r²SCAN+rVV10 run on C15H15ClF3NO3S [P-1] finished: unit cell volume (Z = 2) = 810.4 Å³